formula, symmetry, system, theory, directionally averaged tensile surface stress [N/m]
calcium nickel silicide (CaNi2Si), P63/mmc, "(10-11) surface plane, a half layer of Si termination above Ni", r2SCAN, 0.8
ordered Cd0.8Zn0.2Se(11-20) slab, R3m, Cd4ZnSe5 termination above Cd4ZnSe5, r2SCAN+rVV10, 0.4
Ca2P2Se6(011) slab, P21/c, CaSe termination above Se, r2SCAN, 0.1
copper beryllium gallium sulfide (CuBe2GaS4), I-42m, "(101) surface plane, a half layer of Cu termination above S", r2SCAN, -0.2
La-In-Bi compound La2InBi5, Cmmm, "(221) surface plane, LaBi termination above InBi3", r2SCAN+rVV10, 1.0
hafnium carbide (Hf6C5), C2/m, "(10-1) surface plane, Hf6C5 termination above Hf6C5", r2SCAN, 2.8
Co-Cr-Al compound Co2CrAl, Fm-3m, "(110) surface plane, Co2CrAl termination above Co2CrAl", r2SCAN, 0.5
C24H20BNa, I-42m, "(100) surface, ending in 2 H over 2 H, 2 C, 2 H, 2 C, 2 C and 2 C", r2SCAN+rVV10, 0.0
ordered Hg0.4Cd0.4Zn0.2Se(100) slab, I-4m2, Hg2Cd2ZnSe5 termination above Hg2Cd2ZnSe5, r2SCAN+rVV10, 0.4
TmCuGe, P63/mmc, "(10-10) surface, ending in CuGe over 2 Tm", r2SCAN, 2.2
Ni-Cu-Zn compound NiCu2Zn5, I4/mmm, "(101) surface plane, a half layer of Zn termination above Zn and Cu", r2SCAN, 1.4
Y-Hf-Ir compound Y2HfIr3, P4/mmm, "(110) surface plane, Y2HfIr3 termination above Y2HfIr3", r2SCAN, 4.6
Heusler ScPt2Sn(100) slab, -, a half layer of Pt termination above ScSn, r2SCAN, 1.5
zirconium iodide (ZrI3), P63/mcm, "(10-10) surface plane, I termination above ZrI", r2SCAN+rVV10, 0.0
Er2Fe2Si2C, C2/m, "(100) surface, ending in half a plane of C over Er", r2SCAN, 1.2
MnAsS(110) slab, Pmn21, AsS termination above Mn, r2SCAN, 1.3
MnFe4B2P, I4/mcm, "(001) surface, ending in half a plane of P over 2 Fe", r2SCAN, 1.6
La3Ta2N5Se2(103) slab, I4/mmm, a half layer of La termination above Se, r2SCAN, 2.2
Nb-Rh compound NbRh, Pmma, "(001) surface plane, Nb termination above 2 Rh", r2SCAN, 2.0
In2SbAs, I-42d, "(001) surface, ending in half a plane of In over SbAs", r2SCAN+rVV10, 0.5
CrGe, P213, "(110) surface, ending in Ge over CrGe", r2SCAN, 0.7
La3FeSiS7(11-20) slab, P63, a half layer of Fe2Si2S2 termination above 2 S, r2SCAN, 0.3
niobium copper silicide (Nb4CuSi), P4/mcc, "(100) surface plane, a half layer of Cu termination above Nb", r2SCAN, 3.7
Au-Ga compound Au4Ga3, I4/mmm, "(101) surface plane, Au termination above Ga, Au and Ga", r2SCAN, 1.8